Calculated properties

We ran r²SCAN+rVV10 on InTcHf₂ (space group P4/mmm) (partner: Mg(0001), face: (1 1 0)) and found that its work of adhesion to Mg(0001) (r2SCAN+rVV10) is 2.23 J/m², its ratio of work of adhesion to work of cohesion for the interface with Mg(0001) (DFT, r2SCAN+rVV10) is 1.57 and its γ_int with Mg(0001) (r²SCAN+rVV10) is 0.58 J/m².